Q: What does GGA-PBEsol give for Cd6SeTe5 in Cm?
A: The unit cell volume is 795.9 Å³, the number of atoms in the cell is 24 and the volume per atom is 33.16 Å³.

Q: What does r²SCAN give for NbRhSi in Pnma?
A: The unit cell volume is 175.6 Å³, the number of atoms in the cell is 12 and the volume per atom is 14.63 Å³.

Task: estimate the r²SCAN result for CmSiS3 in P21/c.
Answer: unit cell volume (20 atoms) 441.8 Å³ and volume per atom 22.09 Å³

Q: What does r2SCAN+rVV10 give for lanarkite-type Pb2O(SeO4)?
A: The unit cell volume (32 atoms) is 515.5 Å³ and the volume per atom is 16.11 Å³.

Task: estimate the r²SCAN result for Co5Ga3 in Cmmm.
Answer: unit cell volume (16 atoms) 185.3 Å³

Task: estimate the r²SCAN result for MnTaO2N in Cc.
Answer: unit cell volume 230.4 Å³ and number of formula units Z 4

Task: estimate the PET-OMat-S (machine-learned potential) result for MnCrSi2 in P21.
Answer: unit cell volume (Z = 2) 94.83 Å³ and volume per atom 11.85 Å³

Q: What does r2SCAN+rVV10 give for In2B4N5As in Cm?
A: The unit cell volume is 346.6 Å³ and the number of atoms in the cell is 24.

Task: estimate the r2SCAN+rVV10 result for Na2LiPO4 in I-42m.
Answer: unit cell volume 191.7 Å³ and number of atoms in the cell 16

Task: estimate the r2SCAN+rVV10 result for TlCd3TiTa3O14 in R-3m.
Answer: unit cell volume (hexagonal axes) 818.4 Å³ and number of formula units Z 3

Task: estimate the LDA result for SnIBr2 in C2/m.
Answer: unit cell volume 571.5 Å³ and number of formula units Z 4

Q: What does SevenNet-l3i5 (machine-learned potential) give for B3AlN4 in P3m1?
A: The unit cell volume is 56.60 Å³ and the number of atoms in the cell is 8.

Task: estimate the HSE result for Ru4NiGe5 in C2/m.
Answer: unit cell volume 267.3 Å³, number of atoms in the cell 20 and volume per atom 13.37 Å³

Task: estimate the r2SCAN+rVV10 result for InPa2S6 in P-3.
Answer: unit cell volume (Z = 1) 184.0 Å³

Task: estimate the r²SCAN result for ScVB4 in P6/mmm.
Answer: unit cell volume 52.62 Å³ and number of atoms in the cell 6

Task: estimate the GGA-PBEsol result for C15 ZrFe2.
Answer: unit cell volume (Z = 8) 331.1 Å³